Computed values

We ran MACE-MPA-0 (machine-learned potential) on B6N5P (space group Cm, No. 8) and found that its conventional cell volume (Z = 2) is 166.6 Å³.

We ran DFT (r2SCAN) on Sc3Pt2Al (space group Immm, No. 71) and found that its conventional cell volume (12 atoms) is 227.0 Å³.